Simulation summary

compound; space group; theory; unit cell volume (88 atoms) [Å³]
Gd2Hf2O7; Fd-3m; hybrid DFT (HSE06); 1170